DFT results

DD-RSH-CAM gives a tin dopant on an arsenic site in GaAs (gallium arsenide) a ZPL energy for electron capture by the 0 charge state of 0.98 eV, a lattice relaxation energy for electron capture by the 0 charge state of 0.23 eV, an avg. phonon energy (e⁻ capture at q = 0) of 28 meV, a lower limit of the Huang-Rhys parameter for electron capture at q = 0 of 8.2, a classical barrier height E$_b$ for radiationless electron capture at defect charge 0 of 0.63 eV and an E$_{em}$ (radiative e⁻ capture, initial charge 0) of 0.76 eV.

r2SCAN+U+rVV10 gives TlCoBr4 [P-1] an occupation n_6s per Tl atom of 1.6, a Tl 6s-band center vs. E$_F$ (occupied states) of -4.66 eV, an occupation n_6p per Tl atom of 1.1, an occupation n_3d per Co atom of 7.3, a Co 3d-band center vs. E$_F$ (occupied states) of -4.09 eV and an occupation n_4p per Br atom of 5.4.

HSE06 gives KNaMgTe$_2$ [No. 119] a calculated smallest direct gap of 2.68 eV, a calculated band gap with SOC of 2.40 eV and a calculated lowest direct energy gap with spin–orbit effects of 2.49 eV.

r2SCAN predicts that K2GeSi6O15 [Cc] has a principal EFG component V$_{zz}$ at the Ge site of 1.19 ×10²¹ V/m², a germanium electric field gradient (EFG) asymmetry parameter of 0.80, an abs(C$_Q$) for Ge of 5.66 MHz and a highest nuclear quadrupole resonance frequency of germanium of 0.892 MHz.

r2SCAN gives Ba2SrGe2 [C2/c] (remark: metallic, and in good metals electrons carry most of the heat) a bulk-to-shear modulus ratio of 2.02, a speed of longitudinal sound waves of 2.95 km s⁻¹, a transverse sound velocity of 1.61 km s⁻¹, a Debye velocity of 1.80 km s⁻¹, a Debye temp. of 160 K and a minimum lattice thermal conductivity κ$_{min}$ of 0.31 W/m-K.

HSE06+SOC predicts that electrons in MgCdTe2 [Pmc21] has a Seebeck coefficient α for a doping density of 1e+18/cm³ at 300 K of -257 μV K⁻¹, a Seebeck coefficient α for a doping density of 1e+19/cm³ at 300 K of -96 μV K⁻¹ and a Seebeck coefficient α for a doping density of 1e+20/cm³ at 300 K of -25 μV K⁻¹.

r2SCAN predicts that Cu$_4$MnSi$_2$S$_7$ [No. 5] (at 600 K) has a cubic anharmonic force as a percentage of the harmonic force at classical thermal displacements of 29, a 4ph percentage of the scattering rate of heat-carrying modes of 22 and a Wigner coherence term as a percentage of total κ$_L$ of 13.

HSE06 predicts that holes in the valence band of Ho$_2$O$_2$(CN$_2$) [No. 164] has a (S²σ/τ)_max at T = 300 K of 19 ×10¹⁰ W/(m K² s), a (S²σ/τ)_max at T = 600 K of 37 ×10¹⁰ W/(m K² s) and a (S²σ/τ)_max at T = 900 K of 52 ×10¹⁰ W/(m K² s).